First-principles data

| Crystal | Symmetry | Case | Functional | Remark | Formation energy with the Fermi level at midgap [eV] |
|---|---|---|---|---|---|
| orthorhombic RbAgSe4 | P212121 | F replacing Se (F_Se), 4a (0.19, 0.86, 0.1), allowed μ_i giving the lowest defect ΔH_f | r2SCAN+rVV10 with HSE06 band edges | further charges may be stable | 1.73 |
| orthorhombic Sr(OH)2 | Pnma | Ba replacing Sr (Ba_Sr), under the most favorable growth conditions for the defect | r2SCAN with HSE06 band edges | - | 0.40 |
| orthorhombic AuAlSe2 | Ibam | Au monovacancy (V_Au), under the most favorable growth conditions for the defect | r2SCAN+rVV10 with HSE06 band edges | - | -0.28 |
| CuAl3As2Se2 | P-4m2 | Al vacancy, site 1d at 0 0 0.5, in the growth that favours it most | r2SCAN with HSE06 band edges | - | 2.41 |